rhombohedral SbI$_3$ (space group R-3) by r2SCAN+D4 -> volume of the unit cell (hexagonal axes) 1014 Å³, number of atoms in the cell 24
ThPt$_3$ (space group P6$_3$/mmc) by DFT-r2SCAN -> unit cell volume 300.6 Å³, number of atoms in the cell 16
YMg$_2$Ni$_9$ (space group R-3m) by DFT-r2SCAN -> unit cell volume (hexagonal axes) 468.4 Å³, number of formula units Z 3
TiCoNi$_2$Sb$_4$ (space group R-3m) by r2SCAN+rVV10 -> cell volume V (hexagonal axes) 1831 Å³, number of formula units Z 12
SrSc4Ga5 (space group P4/mmm) by DFT-PBEsol -> unit cell volume 197.6 Å³, number of formula units Z 1
hawleyite (CdS) by DFT-HSE06 -> volume of the conventional unit cell (8 atoms) 203.9 Å³, volume per atom 25.49 Å³
Hf$_{17}$Ge$_{18}$ (space group P2$_1$) by DFT-r2SCAN -> unit cell volume (70 atoms) 1300 Å³
LaRhGe (space group P4/nmm) by DFT-HSE06 -> cell volume V 134.1 Å³, number of formula units Z 2
MnTe$_2$ (space group Pnnm) by DFT-r2SCAN -> unit-cell volume 171.1 Å³, number of atoms in the cell 6, volume per atom 28.52 Å³
CoMn$_2$S$_4$ (space group Fd-3m) by DFT-r2SCAN -> volume of the conventional unit cell 971.0 Å³, number of atoms in the cell 56
Ga2TeS2 (space group Cc) by r2SCAN+rVV10 -> volume of the conventional unit cell (Z = 4) 487.8 Å³
CoNiSi$_2$ (space group Pmc2$_1$) by DFT-PBEsol -> unit-cell volume 92.68 Å³, number of atoms in the cell 8
L12 ZrIr3 (space group Pm-3m) by DFT-r2SCAN -> unit cell volume 62.09 Å³, number of formula units Z 1
YAlO3 (space group Pnma) by r2SCAN+D3(BJ)-ATM -> volume of the unit cell (Z = 4) 202.3 Å³
CdSnO$_2$ (space group I-42d) by MACE-MPA-0 (machine-learned potential) -> cell volume V (Z = 4) 282.7 Å³
IrPb (space group Cmcm) by DFT-PBEsol -> conventional cell volume 164.9 Å³, number of atoms in the cell 8
alpha-GeTe (space group R3m) by DFT-r2SCAN -> volume of the unit cell (hexagonal axes, 6 atoms) 165.8 Å³
triclinic CuSbO3F (space group No. 2) by DFT-r2SCAN -> volume of the unit cell (Z = 2) 145.1 Å³
Ba2Pd2Zn (space group Immm) by DFT-r2SCAN -> unit cell volume (10 atoms) 266.8 Å³, volume per atom 26.68 Å³
IrCoSi$_4$ (space group R-3m) by DFT-PBE -> volume of the conventional unit cell (hexagonal axes) 255.8 Å³, number of atoms in the cell 18
In$_4$Al$_4$NAs$_7$ (space group R3m) by MACE-MPA-0+D3(BJ) (machine-learned potential) -> cell volume (hexagonal axes) 1139 Å³, number of atoms in the cell 48
Ga$_2$Se$_2$Te (space group R-3m) by DFT (LDA) -> volume of the conventional unit cell (hexagonal axes) 336.6 Å³, number of formula units Z 3
CuGaSeS (space group Cc) by DFT-r2SCAN -> cell volume (16 atoms) 322.4 Å³, volume per atom 20.15 Å³
Pd$_3$Ni$_2$ (space group C2/c) by SevenNet-l3i5 (machine-learned potential) -> unit cell volume (Z = 4) 276.6 Å³